{"compound": "Zn₉Pd₂La₃", "space_group": "Immm", "method": "r2SCAN", "number of 5d electrons per lanthanum atom in filled states": 2.9, "EF-referenced center of mass of the occupied La 5d partial DOS [eV]": -2.21, "number of 4f electrons per lanthanum atom in filled states": 0.2, "EF-referenced center of mass of the occupied La 4f partial DOS [eV]": -1.52, "number of 4d electrons per palladium atom in filled states": 9.4, "EF-referenced center of mass of the occupied Pd 4d partial DOS [eV]": -3.09}